Calculated properties

[r2SCAN+rVV10] Rb2MoS4 in Pnma, at 300 K: lattice contribution to the thermal conductivity along a within one grain of size 100 nm = 0.40 W/mK, single-grain lattice thermal conductivity κl (b axis, 100 nm grain) = 0.50 W/mK, intragranular κ_lat along the c axis (grain size 100 nm) = 0.33 W/mK
[r2SCAN+U] CdF₆FeTl in #163: dNN(Fe–F) = 1.95 Å, dNN(Cd–F) = 2.24 Å, dNN(Tl–F) = 2.79 Å
[RPBE] CsO₃V in #57 (remark: it relaxed far from the starting structure): computed direct gap Eg^dir = 3.10 eV
[r2SCAN+rVV10] Cs₂SSe₄ in #2: number of electrons in occupied 5p states per Cs atom = 6.0, mean energy of the filled cesium 5p states measured from the valence band edge = -8.47 eV, number of electrons in occupied 4p states per Se atom = 4.4, mean energy of the filled selenium 4p states measured from the valence band edge = -2.56 eV, number of electrons in occupied 3p states per S atom = 4.3, mean energy of the filled sulfur 3p states measured from the valence band edge = -3.80 eV
[r2SCAN+rVV10] AsLa₄Se₂Sn in #10: CIELAB lightness L* = 62, colour parameter a* = 0.00, colour coordinate b* = -3, CIELAB chroma = 3
[HSE06 hybrid DFT] (010) R-Nb₂O₅ surface in #12, slab thickness = 7.6 Å: average distance from each atom to its closest neighbor = 1.820 Å, film thickness (nucleus to nucleus) = 6.073 Å, smallest interatomic separation = 1.775 Å
[HSE06 hybrid DFT] amorphous Hf₂Si₂N₂O₅, holes trapped by the film itself, site average (remark: this method missed its lab check in oxides; a learned potential made the glass; only 1 of 6 sites gave a value): vertical level position in the gap measured from EV, charge change +1 to +2 = -0.71 eV, EC − Et, vertical transition +1 → +2 = 5.01 eV
[HSE06 hybrid DFT] BaSrC3 in P21/m: computed energy band gap = 1.0 eV